First-principles data

Pb3Ge5 (Cm, No. 8) by LAK (remark: doubtful: this method may have relaxed the cell to another structure than the given one) → unit cell volume 505.2 Å³, number of atoms in the cell 16, volume per atom 31.57 Å³
Zr2In2Pb5C (P-3m1, No. 164) by r2SCAN → unit cell volume 253.8 Å³, number of atoms in the cell 10
Ba2CdBeTe4 (I-42m, No. 121) by r²SCAN+rVV10 → unit cell volume 502.7 Å³, number of atoms in the cell 16
KRbMg2As2 (P4mm, No. 99) by PET-OMAD-S (machine-learned potential) → unit cell volume 163.8 Å³, number of formula units Z 1, volume per atom 27.30 Å³